formula & space group & case & method & relative contribution of four-phonon processes to the scattering of heat-carrying modes at 300 K, from the Boltzmann transport equation with HSE06 [%] & cutoff MFP giving half of the total lattice thermal conductivity at 300 K by the BTE with the HSE06 hybrid functional [nm] \\
\hline
MgHg4Te5 & I-4m2 & temperature: 300 & HSE & 37.8 & 52.2 \\